Computed values

DFT-HSE06 run on Fe4Ga3 (I4/mmm) (remark: another spin order may be lower) finished: magnetic moment = 11.17 μB/formula unit